compound, space group, method, volume of the unit cell [Å³], number of formula units Z, volume per atom [Å³]
ZnMgSe2, Pmc2_1, hybrid DFT (HSE06), 198.3, 2, 24.78